First-principles data

Formula & Space group & Theory & Remark & Total magnetic moment per formula unit [μB] \\
\hline
orthorhombic RbIBrCl & No. 62 & r²SCAN+rVV10 & - & 0.00 \\
orthorhombic Cu$_{2}$Si$_{2}$O$_{5}$ & No. 37 & HSE06 hybrid DFT & - & 0.00 \\
YMn₂B₂ & I4/mmm, tetragonal & mBEEF & other calculations of this phase find no net moment & 3.51 \\
rhombohedral SrSc$_{2}$FeO$_{6}$ & No. 148 & DFT (PBEsol) & another spin order may be lower & 2.0 \\
hexagonal Ni$_{2}$Mo$_{3}$O$_{8}$ & No. 186 & DFT (PBEsol) & doubtful: this method may have relaxed the cell to another structure than the given one; other calculations of this phase find no net moment & 3.9 \\
monoclinic Rb$_{3}$Cu$_{2}$CoF$_{9}$ & No. 8 & r²SCAN+U & - & 1.00 \\
tetragonal Sc$_{2}$O & No. 136 & r2SCAN meta-GGA & - & 0.00 \\
Sb3Se4 & C2/m & r²SCAN+D4 & - & 0.00 \\
K2CN2 & P63mc & r2SCAN meta-GGA & - & 0.00 \\
HfMnGe & P4/nmm & r2SCAN meta-GGA & - & 3.22 \\
monoclinic AgSb$_{2}$Te$_{3}$Cl & No. 11 & r²SCAN+rVV10 & - & 0.00 \\
tetragonal Rh$_{2}$TiAl & No. 139 & r2SCAN meta-GGA & - & 0.00 \\